Formula, Functional, Conduction band offset ΔE_c (positive if lower in the first layer) [eV], Valence band offset ΔE_v (positive if lower in the second layer) [eV], Calculated band gap E_g of the first layer [eV], Calculated band gap E_g of the second layer [eV]
Cd0.75Zn0.25Se–Zn0.8125Mg0.1875S0.25Te0.75 heterointerface grown on InP(001), HSE06+SOC, 0.980, -0.579, 1.506, 1.907
Al0.3125In0.6875As–In0.8125Al0.1875As0.9375P0.0625 heterointerface grown on In0.8125Ga0.1875As(110), HSE06+SOC, -0.102, -0.011, 0.864, 0.751